{"compound": "PrB2C2", "space_group": "P4/mbm", "method": "r²SCAN", "number of 5d electrons per praseodymium atom in filled states": 1.8, "barycentre of the filled part of the Pr 5d band referenced to the Fermi energy [eV]": -4.00, "number of 2p electrons per boron atom in filled states": 2.2, "number of 2p electrons per carbon atom in filled states": 3.3, "barycentre of the filled part of the C 2p band referenced to the Fermi energy [eV]": -5.13}
{"compound": "Al2Sc6Ba7O19", "space_group": "P6_3/mmc", "method": "r²SCAN", "number of 5p electrons per barium atom in filled states": 5.9, "mean energy of the filled barium 5p states measured from the valence band edge [eV]": -10.94, "number of 3d electrons per scandium atom in filled states": 1.3, "mean energy of the filled scandium 3d states measured from the valence band edge [eV]": -2.21, "number of 3p electrons per aluminum atom in filled states": 0.8, "mean energy of the filled aluminum 3p states measured from the valence band edge [eV]": -3.04}
{"compound": "Nb2Ti2Hf", "space_group": "P2_1/m", "method": "r²SCAN", "number of 5d electrons per hafnium atom in filled states": 3.1, "barycentre of the filled part of the Hf 5d band referenced to the Fermi energy [eV]": -1.59, "number of 3d electrons per titanium atom in filled states": 2.8, "barycentre of the filled part of the Ti 3d band referenced to the Fermi energy [eV]": -1.19, "number of 4d electrons per niobium atom in filled states": 4.5, "barycentre of the filled part of the Nb 4d band referenced to the Fermi energy [eV]": -1.59}
{"compound": "Ta3SCl7", "space_group": "Cm", "method": "r2SCAN+rVV10", "number of 5d electrons per tantalum atom in filled states": 3.7, "mean energy of the filled tantalum 5d states measured from the valence band edge [eV]": -2.99, "number of 3p electrons per sulfur atom in filled states": 4.3, "mean energy of the filled sulfur 3p states measured from the valence band edge [eV]": -3.35, "number of 3p electrons per chlorine atom in filled states": 5.3, "mean energy of the filled chlorine 3p states measured from the valence band edge [eV]": -4.62}
{"compound": "TaV", "space_group": "Cmcm", "method": "r²SCAN", "number of 5d electrons per tantalum atom in filled states": 4.1, "barycentre of the filled part of the Ta 5d band referenced to the Fermi energy [eV]": -1.66, "number of 3d electrons per vanadium atom in filled states": 4.0, "barycentre of the filled part of the V 3d band referenced to the Fermi energy [eV]": -1.28}
{"compound": "ZnCoTe3O8", "space_group": "C2", "method": "r2SCAN+U", "number of 3d electrons per zinc atom in filled states": 9.9, "mean energy of the filled zinc 3d states measured from the valence band edge [eV]": -4.61, "number of 3d electrons per cobalt atom in filled states": 7.2, "mean energy of the filled cobalt 3d states measured from the valence band edge [eV]": -2.35, "number of 5s electrons per tellurium atom in filled states": 1.4, "mean energy of the filled tellurium 5s states measured from the valence band edge [eV]": -8.69}
{"compound": "SmYb4O10B3", "space_group": "Cm", "method": "r²SCAN", "number of 2p electrons per boron atom in filled states": 1.1, "mean energy of the filled boron 2p states measured from the valence band edge [eV]": -9.00, "number of 2p electrons per oxygen atom in filled states": 4.9, "mean energy of the filled oxygen 2p states measured from the valence band edge [eV]": -7.19}
{"compound": "Pt2Sc2GeSi3", "space_group": "Cm", "method": "r²SCAN", "number of 3d electrons per scandium atom in filled states": 2.0, "barycentre of the filled part of the Sc 3d band referenced to the Fermi energy [eV]": -2.71, "number of 5d electrons per platinum atom in filled states": 8.9, "barycentre of the filled part of the Pt 5d band referenced to the Fermi energy [eV]": -4.67, "number of 4s electrons per germanium atom in filled states": 1.4, "barycentre of the filled part of the Ge 4s band referenced to the Fermi energy [eV]": -9.09}
{"compound": "manganese antimonate (MnSb2O6)", "space_group": "P321", "method": "r2SCAN+U", "number of 2p electrons per oxygen atom in filled states": 5.1, "mean energy of the filled oxygen 2p states measured from the valence band edge [eV]": -3.78}
{"compound": "Y3Rh4In7", "space_group": "C2/m", "method": "r²SCAN", "number of 4d electrons per yttrium atom in filled states": 1.9, "barycentre of the filled part of the Y 4d band referenced to the Fermi energy [eV]": -2.32, "number of 4d electrons per rhodium atom in filled states": 8.5, "barycentre of the filled part of the Rh 4d band referenced to the Fermi energy [eV]": -2.20, "number of 5s electrons per indium atom in filled states": 1.1, "barycentre of the filled part of the In 5s band referenced to the Fermi energy [eV]": -6.09}
{"compound": "Ga2ZnAg4", "space_group": "Immm", "method": "r²SCAN", "number of 4p electrons per gallium atom in filled states": 2.2, "barycentre of the filled part of the Ga 4p band referenced to the Fermi energy [eV]": -4.09}
{"compound": "In4Au2Ca3", "space_group": "C2/m", "method": "r²SCAN", "number of 5d electrons per gold atom in filled states": 9.7, "barycentre of the filled part of the Au 5d band referenced to the Fermi energy [eV]": -4.54, "number of 5s electrons per indium atom in filled states": 1.3, "barycentre of the filled part of the In 5s band referenced to the Fermi energy [eV]": -5.63, "number of 5p electrons per indium atom in filled states": 2.7, "barycentre of the filled part of the In 5p band referenced to the Fermi energy [eV]": -2.24}
{"compound": "α-Rb2Al2O7B2", "method": "r²SCAN", "number of 2p electrons per oxygen atom in filled states": 5.1, "mean energy of the filled oxygen 2p states measured from the valence band edge [eV]": -2.45}
{"compound": "AlCo2FeC", "space_group": "P4/mmm", "method": "r²SCAN", "number of 2p electrons per carbon atom in filled states": 3.4, "barycentre of the filled part of the C 2p band referenced to the Fermi energy [eV]": -6.07}
{"compound": "TiMn2C", "space_group": "P4/nmm", "method": "r²SCAN", "number of 3d electrons per titanium atom in filled states": 2.8, "barycentre of the filled part of the Ti 3d band referenced to the Fermi energy [eV]": -2.98, "number of 3d electrons per manganese atom in filled states": 5.6, "barycentre of the filled part of the Mn 3d band referenced to the Fermi energy [eV]": -2.97, "number of 2p electrons per carbon atom in filled states": 3.4, "barycentre of the filled part of the C 2p band referenced to the Fermi energy [eV]": -3.55}
{"compound": "Sn2Ni2Gd", "space_group": "P4/nmm", "method": "r²SCAN", "number of 5d electrons per gadolinium atom in filled states": 2.2, "barycentre of the filled part of the Gd 5d band referenced to the Fermi energy [eV]": -2.45, "number of 4f electrons per gadolinium atom in filled states": 7.1, "barycentre of the filled part of the Gd 4f band referenced to the Fermi energy [eV]": -5.71, "number of 3d electrons per nickel atom in filled states": 8.9, "barycentre of the filled part of the Ni 3d band referenced to the Fermi energy [eV]": -1.85}
{"compound": "GaPd6Ba2Si", "space_group": "C2/m", "method": "r²SCAN", "number of 4p electrons per gallium atom in filled states": 2.3, "barycentre of the filled part of the Ga 4p band referenced to the Fermi energy [eV]": -2.65, "number of 3p electrons per silicon atom in filled states": 2.9, "barycentre of the filled part of the Si 3p band referenced to the Fermi energy [eV]": -3.43}
{"compound": "Ru2Ba2P2N", "space_group": "C2/m", "method": "r²SCAN", "number of 5p electrons per barium atom in filled states": 6.0, "barycentre of the filled part of the Ba 5p band referenced to the Fermi energy [eV]": -13.72, "number of 4d electrons per ruthenium atom in filled states": 7.2, "barycentre of the filled part of the Ru 4d band referenced to the Fermi energy [eV]": -3.31, "number of 3p electrons per phosphorus atom in filled states": 3.8, "barycentre of the filled part of the P 3p band referenced to the Fermi energy [eV]": -3.93}
{"compound": "MnFeB", "space_group": "Pnma", "method": "r²SCAN", "number of 3d electrons per manganese atom in filled states": 5.7, "barycentre of the filled part of the Mn 3d band referenced to the Fermi energy [eV]": -2.30, "number of 3d electrons per iron atom in filled states": 6.8, "barycentre of the filled part of the Fe 3d band referenced to the Fermi energy [eV]": -2.49, "number of 2p electrons per boron atom in filled states": 2.8, "barycentre of the filled part of the B 2p band referenced to the Fermi energy [eV]": -4.01}
{"compound": "RhBa8As3Cl4", "space_group": "R-3m", "method": "r2SCAN+rVV10", "number of 4p electrons per arsenic atom in filled states": 5.0, "mean energy of the filled arsenic 4p states measured from the valence band edge [eV]": -0.40, "number of 3p electrons per chlorine atom in filled states": 5.8, "mean energy of the filled chlorine 3p states measured from the valence band edge [eV]": -4.64}
{"compound": "TaTi2ScN4", "space_group": "P2/m", "method": "r²SCAN", "number of 3d electrons per scandium atom in filled states": 1.6, "barycentre of the filled part of the Sc 3d band referenced to the Fermi energy [eV]": -4.56, "number of 3d electrons per titanium atom in filled states": 2.5, "barycentre of the filled part of the Ti 3d band referenced to the Fermi energy [eV]": -3.87, "number of 5d electrons per tantalum atom in filled states": 3.2, "barycentre of the filled part of the Ta 5d band referenced to the Fermi energy [eV]": -4.88}
{"compound": "LaPtCuSi2", "space_group": "I-4m2", "method": "r²SCAN", "number of 5d electrons per lanthanum atom in filled states": 2.3, "barycentre of the filled part of the La 5d band referenced to the Fermi energy [eV]": -2.79, "number of 4f electrons per lanthanum atom in filled states": 0.2, "barycentre of the filled part of the La 4f band referenced to the Fermi energy [eV]": -2.25, "number of 5d electrons per platinum atom in filled states": 9.0, "barycentre of the filled part of the Pt 5d band referenced to the Fermi energy [eV]": -4.00}
{"compound": "Ag8Cu", "space_group": "P-31m", "method": "r²SCAN", "number of 3d electrons per copper atom in filled states": 9.9, "barycentre of the filled part of the Cu 3d band referenced to the Fermi energy [eV]": -2.33, "number of 4d electrons per silver atom in filled states": 9.9, "barycentre of the filled part of the Ag 4d band referenced to the Fermi energy [eV]": -4.81}
{"compound": "Ti3Ni7", "space_group": "C2/m", "method": "r²SCAN", "number of 3d electrons per titanium atom in filled states": 3.0, "barycentre of the filled part of the Ti 3d band referenced to the Fermi energy [eV]": -2.86, "number of 3d electrons per nickel atom in filled states": 8.8, "barycentre of the filled part of the Ni 3d band referenced to the Fermi energy [eV]": -2.52}